MnCuAl2 [P4/mmm] was studied in r²SCAN (remark: metallic, and in good metals electrons carry most of the heat), where its bulk modulus divided by modulus of rigidity equals 1.76, its vl equals 6.17 km s⁻¹, its average speed of sound equals 3.90 km s⁻¹, its Debye characteristic temperature equals 490 K and its minimum lattice thermal conductivity κ_min equals 1.3 W/(m K). Within r2SCAN on a learned potential's paths, migration of the Nb vacancy in intermetallic Nb3Ir [#223] (path: the easiest) is found to have a migration energy ΔEm of 0.85 eV. Co3RuIr4 [P4/mmm] was studied in r²SCAN, where its N_3d(EF) of Co in states/(eV·Co atom) equals 1.19, its N_4d(EF) of Ru in states/(eV·Ru atom) equals 0.90 and its N_5d(EF) of Ir in states/(eV·Ir atom) equals 0.78. scandium nickel antimonide (ScNi2Sb) [#194] was studied in r²SCAN, where its interband contribution to ε2 at 3 eV equals 15 and its interband contribution to ε2 at 5 eV equals 11. indium zirconium telluride (InZr2Te4) [#10] was studied in r2SCAN+rVV10, where its G equals 18.7 GPa, its Young modulus equals 46.0 GPa, its Poisson's ratio (μ) equals 0.23, its density ρ equals 5.80 g/cm^3, its hydrostatic bulk modulus equals 27.4 GPa and its universal anisotropy factor AU equals 0.57. Within HSE, uranium neptunium oxide (UNpO4) [#166] is found to have a calculated Eg of 1.89 eV. Within r2SCAN+rVV10, magnesium gallium bromide (MgGa2Br8) [#12] is found to have an energy offset between the first and second valence bands of 0.00 eV. ordered InP0.5As0.5 [#156] was studied in GFN1-xTB (tight binding), where its lowest optical phonon frequency at Γ (imaginary shown as negative) equals 21.13 cm-1.